Calculated properties

Formula	Symmetry	Method	Result
Al5Rh3Y2	Cmc2_1	DFT (r2SCAN)	unit-cell volume 707.2 Å³; number of atoms in the cell 40
RbKSn2O3	R-3m	DFT-PBE	conventional cell volume (hexagonal axes, 21 atoms) 493.1 Å³